the RPA on the volume (on r²SCAN's orbitals) gives Fe5Ni7 (space group C2/m) a volume in the random-phase approximation of 11.48 Å³/atom.